Compound  Space group  Case  Method  Remark  Calculated VBM–CBM gap [eV]  experiment
C₈H₁₄CdCl₂N₆O₂  No. 2  -  HSE  -  5.4  -
CsK₂Au₃Sb₂  No. 166  -  HSE12  -  1.7  -
KTlCl4  I41/a  +4.5% biaxial strain in the (100) plane, other dimensions held  HSE  -  3.9  -
Ba3InS4Cl  I4/mcm  -  HSE  -  3.9  -
Hf₃MoCN₃  No. 221  -  HSE  -  0.0  -
weberite-type La₃TaO₇  -  -  r²SCAN  -  4.0  band gap = 4.6 eV (orthorhombic weberite)
ZrRuCoGa  P-42m  -  r²SCAN  doubtful  0.0  -
La5Se4S  I4/mmm  (110) surface, 6.0 Å film  HSE  -  0.0  -
KCuPdS₅  No. 11  -  HSE  -  2.0  -
Ba₃Y₂MoO₉  No. 15  -  HSE  -  3.4  -
Ni0.5Mg1.5V2O7  P21/c  random alloy  HSE  -  4.3  -
KLi2MnBr6  P-1  -  r2SCAN+U+rVV10  -  0.5  -
double perovskite strontium aluminum niobate  -  (111) plane strained biaxially by +2.25%, remaining dimensions unchanged  r2SCAN+rVV10  -  3.3  -
strontium nickelate  No. 186  -1.5% (112̄0) biaxial strain  SCAN0  -  4.1  -
CaSbO₃  No. 148  with the lattice vectors of CaBiO₃  GGA-PBEsol  -  1.3  -
LaSi₂P₆  No. 36  -  HSE  -  1.4  -